Simulation summary

YMnInS3 (Pnma)
functional: r2SCAN
average volume per atom: 22.7 Å^3/atom

RbAsF6 (R-3), electrons
functional: HSE06+SOC
thermoelectric power (TEP) at 300 K with doping of 1e+18 per cubic centimetre: -464 μV/K
thermoelectric power (TEP) at 300 K with doping of 1e+19 per cubic centimetre: -270 μV/K
thermoelectric power (TEP) at 300 K with doping of 1e+20 per cubic centimetre: -104 μV/K
thermoelectric power (TEP) at 300 K with doping of 1e+21 per cubic centimetre: -25 μV/K

Sr2LuBiO6 (C2/m)
functional: HSE06
calculated band gap: 3.57 eV

Sr7GeN6 (Pbcn)
functional: r2SCAN
mh* (∥ c): 4.2 m_0
hole eff. mass (b direction): 12 m_0
hole effective mass along the a axis: 13 m_0

Y4RuAl (C2/c, #15)
functional: r2SCAN
N_4d(EF) of Y in states/(eV·Y atom): 0.91
N_4d(EF) of Ru in states/(eV·Ru atom): 0.39
N_3p(EF) of Al in states/(eV·Al atom): 0.52

C12H12F5NO4Ti (P-1, #2)
functional: HSE06
calculated band gap: 4.12 eV

calcium hexafluoroplatinate(IV) (R-3, #148), (01-12) slab, F-terminated, with 2 F beneath
functional: r2SCAN
γ_surf: 0.38 J/m2

In3Ga2As2Sb3 (R3m, #160)
functional: r2SCAN
average volume per atom: 30.0 Å^3/atom

LiCaHg (Cmcm, #63)
functional: r2SCAN
ρλ product along the least favorable axis: 29.2 ×10⁻¹⁶ Ω m²

K2CeTe3O12 (R-3m, #166)
functional: HSE06
calculated band gap: 3.46 eV

KBaAmWO6 (F-43m, #216)
functional: r2SCAN shifted to the HSE06 gap
absorption coefficient at 589 nm from direct transitions: 0.00 per μm
photovoltaic efficiency limit of a 0.5 μm film from direct optical transitions: 17.3 %

LaPdIn4 (Cmcm, #63), point defect V_In^0, In-rich chemical potential, lattice site 4c, frac. coords. [0, 0.57, 0.25]
functional: r2SCAN
E_form: 1.06 eV